DFT results

At the HSE level, Rb4Te3Se in Pm (+1.5% biaxial strain in the (001) plane) shows a largest Rb–ligand distance in the first coordination shell of 4.385 Å and an out-of-plane strain ε_⊥ for the (001) orientation of -1.080 %.